First-principles data

Formula; Symmetry; Method; Bandwidth of hyperbolic dispersion [eV]; Absorptive part ε_2 of the interband dielectric function averaged from 800 to 2500 nm
Sr2Rh3Ge5; Ibam; r2SCAN; 0.00; 36
LaNiCu2; R3m; r2SCAN; 0.00; 41
La2MgNi4Si3; P-4m2; r2SCAN; 0.00; 33
ZrNi4B; P6/mmm; r2SCAN; 0.00; 58
La2Pt3AgAl4; P-4m2; r2SCAN; 0.00; 39
MgAg7Al4; P-3m1; r2SCAN; 0.00; 11
La6YMg5; Cmmm; r2SCAN; 0.00; 40
1T-NiTe2; P-3m1; r2SCAN+rVV10; 0.00; 42
CuAg4; I4/mmm; r2SCAN; 0.00; 5.7
Au3GaAl2; P21/m; r2SCAN; 0.00; 42
La2CuN2F2; I4/mmm; r2SCAN; 0.97; 1.1
Y2RuZn3; R-3m; r2SCAN; 0.00; 35
BaSrNi4Ge2; P-6m2; r2SCAN; 0.86; 10
Ir2PtZn4; Cmmm; r2SCAN; 0.00; 34
Y3Mg3Pt2Ga; P-62m; r2SCAN; 0.00; 37
CaY3Te4; Cmmm; r2SCAN+rVV10; 0.00; 6.4
CaNi4As2; P42/mnm; r2SCAN; 0.00; 41
Sc4TiAu5; P4/mmm; r2SCAN; 0.00; 20
BaPdPtAl5; Imm2; r2SCAN; 0.00; 32
NiPt2Te4; C2/m; r2SCAN; 0.00; 56
RhPd2Pt6; C2/m; r2SCAN; 0.00; 53
Sr2Pd5Zn4; Fmmm; r2SCAN; 0.00; 30
DyPd2Ga; Pnma; r2SCAN; 0.00; 32
Sr3Pd8Bi; R3m; r2SCAN; 0.00; 32
Ni8Ge2As; C2/m; r2SCAN; 0.00; 39
SrAu2In4; Cmmm; r2SCAN; 0.00; 52
YZrRh2; P4/mmm; r2SCAN; 0.00; 27
BaPtCuIn5; Imm2; r2SCAN; 0.00; 44
Mg3CuSi2; Pnma; r2SCAN; 0.00; 34
Pd5Cu2Au; Immm; r2SCAN; 0.00; 47
Ca8PdSn2; C2/m; r2SCAN; 0.00; 26
Y4Pd3Au; Pmm2; r2SCAN; 0.00; 32